HfSn2S6 (C2/m)
functional: rev-vdW-DF2
cell volume: 414.4 Å³
number of formula units Z: 2

Fe2Co2Ge (R-3m)
functional: r2SCAN meta-GGA
cell volume (hexagonal axes): 174.3 Å³
number of atoms in the cell: 15